When Cs2Hg(CO3)2 [C2/m] is calculated with r²SCAN, the effective electron mass in the b direction is 0.32 m_e, the electron effective mass at 3° from the normal to the ab plane is 2.4 m_e and the electron effective mass at 3° from the a axis is 9.0 m_e.

We ran r²SCAN on SrGaSbO5 [C2/c] and found that its effective electron mass in the b direction is 0.34 m_e, its electron effective mass at 11° from the normal to the ab plane is 0.35 m_e and its electron effective mass at 11° from the a axis is 0.37 m_e.

When lead samarium copper selenide (PbSmCuSe3) [Cmcm] is calculated with r2SCAN+rVV10, the m_e*[100] is 0.41 m_e, the effective electron mass in the b direction is 0.45 m_e and the electron effective mass along the c axis is 1.7 m_e.

We ran r²SCAN on CsK2Tl3F6 [C2/m] and found that its effective electron mass in the b direction is 0.39 m_e, its electron effective mass at 2° from the normal to the ab plane is 1.4 m_e and its electron effective mass at 2° from the a axis is 3.8 m_e.

We ran r²SCAN on CsNS2O4F2 (CsFSI) [P21/c] and found that its electron effective mass at 2° from the normal to the ab plane is 0.58 m_e, its effective electron mass in the b direction is 0.61 m_e and its electron effective mass at 2° from the a axis is 0.68 m_e.

When C9H18AgClN6S3 [R3c] is calculated with r2SCAN+rVV10, the effective mass of electrons in the (001) plane is 8.1 m_e and the electron effective mass along the c axis is 6.2 m_e.

When barium technetium fluoride (BaTcF6) [R-3] is calculated with r²SCAN, the effective mass of electrons in the (001) plane is 9.5 m_e and the electron effective mass along the c axis is 10 m_e.

When ScSiSe3 [R-3] is calculated with r2SCAN+rVV10, the effective mass of electrons in the (001) plane is 0.66 m_e.

When copper scandium tin selenide (CuScSnSe3) [P21/m] is calculated with r²SCAN, the effective electron mass in the b direction is 0.46 m_e, the electron effective mass m_e* at 17° to [10−1] is 1.0 m_e and the electron effective mass m_e* at 13° to [101] is 1.8 m_e.

We ran r²SCAN on farringtonite Mg3(PO4)2 [P21/c] and found that its electron effective mass m_e* at 16° from c is 0.51 m_e, its effective electron mass in the b direction is 0.51 m_e and its m_n* at 16° to the bc-plane normal is 0.52 m_e.

When Pr2SiO4(CO3) [P-1] is calculated with r²SCAN, the electron effective mass m_e* at 7° to [101] is 1.8 m_e, the electron effective mass m_e* at 16° to [11−1] is 3.4 m_e and the m_e* at 17° from the (010) plane normal is 9.6 m_e.

When C6H18N2O10Te2V2 [P21/c] is calculated with r2SCAN+U+rVV10, the electron effective mass along the c axis is 31 m_e and the effective electron mass in the b direction is 33 m_e.

We ran r2SCAN+rVV10 on NdOI [P4/nmm] and found that its effective mass of electrons in the (001) plane is 1.3 m_e and its electron effective mass along the c axis is 1.1 m_e.

We ran r2SCAN+rVV10 on Rb5PdO2I [P4/mmm] and found that its effective mass of electrons in the (001) plane is 1.2 m_e and its electron effective mass along the c axis is 1.3 m_e.

We ran r2SCAN+rVV10 on C9H8N2 [Pc] and found that its electron effective mass at 11° from the a axis is 4.0 m_e, its electron effective mass at 11° from the normal to the ab plane is 17 m_e and its effective electron mass in the b direction is 22 m_e.

We ran r²SCAN on yttrium copper titanium sulfide (Y2CuTiS5) [Cmc21] and found that its m_e*[100] is 3.2 m_e, its electron effective mass along the c axis is 7.1 m_e and its effective electron mass in the b direction is 14 m_e.

When Na7Al(CO3)2(HCO3)2F4 [P-1] is calculated with r²SCAN, the m_e* at 24° from b is 0.57 m_e, the electron effective mass m_e* at 16° to [10−1] is 0.62 m_e and the electron effective mass m_e* at 22° to [1−11] is 0.64 m_e.

When sodium aluminum telluride (Na3AlTe3) [P21/c] is calculated with r2SCAN+rVV10, the effective electron mass in the b direction is 0.88 m_e, the effective electron mass along c* is 0.89 m_e and the m_e*[100] is 1.7 m_e.

We ran r2SCAN+U on Bi3CoO7 [Ama2] and found that its electron effective mass along the c axis is 1.1 m_e, its effective electron mass in the b direction is 2.1 m_e and its m_e*[100] is 2.2 m_e.

We ran r2SCAN+rVV10 on C15H21N2P [P-1] and found that its m_n* at 15° to the bc-plane normal is 4.2 m_e, its electron effective mass m_e* at 24° to [1−1−1] is 5.2 m_e and its electron effective mass m_e* at 9° to [01−1] is 9.7 m_e.

We ran r²SCAN on NaTaTeO6 [P-31c] and found that its effective mass of electrons in the (001) plane is 0.56 m_e and its electron effective mass along the c axis is 7.2 m_e.

We ran r²SCAN on β-silver(I) carbonate and found that its effective mass of electrons in the (001) plane is 0.63 m_e and its electron effective mass along the c axis is 1.6 m_e.

We ran r2SCAN+U on Li2CoGeO4 [Pc] and found that its electron effective mass at 11° from the a axis is 0.47 m_e and its m_e* perpendicular to that axis is 0.49 m_e.

When copper zinc palladium oxide (CuZnPdO4) [Imma] is calculated with r²SCAN, the electron effective mass along the c axis is 0.36 m_e, the m_e*[100] is 0.43 m_e and the effective electron mass in the b direction is 0.68 m_e.

When OsOF3 [P212121] is calculated with r²SCAN, the electron effective mass along the c axis is 3.4 m_e, the m_e*[100] is 13 m_e and the effective electron mass in the b direction is 16 m_e.

When rubidium uranium tantalum sulfide (RbUTaS6) [P312] is calculated with r2SCAN+rVV10, the effective mass of electrons in the (001) plane is 45 m_e.

When K4Ce3ScS8 [R-3m] is calculated with r2SCAN+rVV10, the effective mass of electrons in the (001) plane is 0.76 m_e and the electron effective mass along the c axis is 1.2 m_e.

When ZnMnCl6 [P-31m] is calculated with r2SCAN+U+rVV10, the effective mass of electrons in the (001) plane is 13 m_e and the electron effective mass along the c axis is 43 m_e.

We ran r²SCAN on Cs4Na2ScGaF12 [R-3m] and found that its effective mass of electrons in the (001) plane is 3.0 m_e and its electron effective mass along the c axis is 3.1 m_e.

When CsMoF4 [P21/c] is calculated with r2SCAN+U, the effective electron mass in the b direction is 0.72 m_e and the electron effective mass along the c axis is 0.75 m_e.

We ran r2SCAN+rVV10 on LaSCl (lanthanum sulfide chloride) [P4/nmm] and found that its effective mass of electrons in the (001) plane is 1.2 m_e and its electron effective mass along the c axis is 4.1 m_e.

When Ag2CdSiSe2S2 [Fmm2] is calculated with r²SCAN, the effective electron mass in the b direction is 0.16 m_e, the m_e*[100] is 0.18 m_e and the electron effective mass along the c axis is 0.21 m_e.